Simulation summary

Crystal, Space group, Functional, Softest optical mode frequency at q = 0 (negative if unstable) [1/cm]
AlIn3Ge2S2, C2, MACE-MPA-0 (machine-learned potential), 47.49